Calculated properties

crystal	symmetry	method	formation energy [eV per atom]
Mg₂HgSe₃	Imm2	r²SCAN	-1.05
Cs3NaTh2Te6	C2/m	r2SCAN+rVV10	-1.42
Ba2OsH6	Fm-3m	r²SCAN	-0.65
BaSrAsBr	R3m	r2SCAN+rVV10	-1.86